First-principles data

crystal, symmetry, method, result
Ag15In4Al, No. 123, r2SCAN meta-GGA, "electron occupation of the 3p subshell per aluminum atom 2.6; aluminum 3p band centre (filled states only, Fermi level at zero) -3.47 eV"
Tl2CoCl4, No. 11, r2SCAN+U+rVV10, electron occupation of the 6s subshell per thallium atom 1.9; band center ε_6s − E_VBM of occupied Tl states -3.14 eV; electron occupation of the 6p subshell per thallium atom 0.7; electron occupation of the 3d subshell per cobalt atom 7.2; band center ε_3d − E_VBM of occupied Co states -3.04 eV; electron occupation of the 3p subshell per chlorine atom 5.5
Mn2PdAu2, No. 12, r2SCAN meta-GGA, "electron occupation of the 3d subshell per manganese atom 5.4; manganese 3d band centre (filled states only, Fermi level at zero) -3.64 eV; electron occupation of the 4d subshell per palladium atom 9.5; palladium 4d band centre (filled states only, Fermi level at zero) -3.10 eV; electron occupation of the 5d subshell per gold atom 9.7; gold 5d band centre (filled states only, Fermi level at zero) -5.11 eV"
Sr2FeO3I, No. 129, r2SCAN+U+rVV10, electron occupation of the 3d subshell per iron atom 5.7; band center ε_3d − E_VBM of occupied Fe states -5.53 eV; electron occupation of the 2p subshell per oxygen atom 5.3; band center ε_2p − E_VBM of occupied O states -2.37 eV; electron occupation of the 5p subshell per iodine atom 5.6; band center ε_5p − E_VBM of occupied I states -1.34 eV